1. Li2PaBr6 (space group P-31m): r²SCAN+rVV10 site moments (Pa) 0.97 μB
2. monoclinic ordered Mg0.5Cd0.5O (space group Cm): r²SCAN + spin-orbit coupling undoped Seebeck coefficient (best conducting, 900 K) -438 μV/K, undoped Seebeck coefficient (second, 900 K) -811 μV/K, undoped Seebeck coefficient (third, 900 K) -820 μV/K
3. Ba2MgPd4Ga3 (space group P-4m2): DFT (r2SCAN) reflectance (450 nm) 44 %, reflectance (550 nm) 63 %, reflectance (633 nm) 65 %, reflectance (650 nm) 66 %
4. tetragonal CaMg4Rh2 (space group P42/mnm): DFT (r2SCAN) quadrupole coupling size (Mg) 7.36 MHz, highest NQR line (Mg) 2.16 MHz, field gradient Vzz (Rh) -2.28 ×10²¹ V/m², field gradient's asymmetry (Rh) 0.12
5. monoclinic LiInP2Se6 (space group C2): r²SCAN+rVV10 shifted to the HSE06 gap calculated onset above band gap 0.73 eV, onset of direct absorption at 10 per μm 3.16 eV, direct absorption at 589 nm 0.00 per μm, efficiency of an ideal solar cell 0.5 μm thick by direct absorption 7.8 %
6. cubic Rh7Sb (space group Fm-3m): DFT (r2SCAN) unscreened plasma energy of free electrons 5.84 eV, plasmonic quality −ε1/ε2 at 633 nm 0.74, sunlight absorbed by an opaque piece 24 %, daylight through a 10 nm film 14 %, mean interband ε2 from 800 to 2500 nm 75
7. orthorhombic HfNiAu (space group Cmcm): DFT (r2SCAN) calculated band gap 0.00 eV
8. orthorhombic MgB2C2 (space group Cmce): r²SCAN + spin-orbit coupling (remark: The undoped crystal's own electrons and holes change the coefficient by 10 μV/K or more up to 10¹⁸ per cm³ at 900 K, and the second set's often at heavier doping and lower temperature too. Those values hang on the gap, and on giving electrons and holes the same relaxation time. r2SCAN usually makes a gap too narrow. HSE06 gives these bands a gap of 1.85 eV) undoped Seebeck coefficient with scattering by density of states (600 K) -221 μV/K, undoped Seebeck coefficient with scattering by density of states (900 K) -121 μV/K
9. cubic TaNb6Zn (space group Pm-3): DFT (r2SCAN) formation energy -0.01 eV per atom
10. Ni12Pt3Al (space group P4/mmm): DFT (r2SCAN) states at the Fermi level 1.12 per eV per atom
11. tetragonal Na2FeNiAs2 (space group P-4m2): DFT (r2SCAN) volume 18.1 Å³ per atom
12. hexagonal BaAl2O4(10-11) surface (space group P6322), terminated by a half layer of O over O and Al, from the bulk band edges: DFT (r2SCAN) surface electron affinity 1.99 eV